Q: What does spin-polarised G0W0@r2SCAN (with r2SCAN+U's spin-orbit coupling added) give for Mn2O6SbSc [No. 1] (start: r²SCAN)?
A: The r2SCAN+G0W0 band gap with SOC is 3.45 eV, the conduction band edge spin splitting (r2SCAN+G0W0 with SOC) is 0.00 eV and the energy of the lowest unoccupied d level above the conduction band minimum (G0W0 on r2SCAN, with SOC) is 1.17 eV.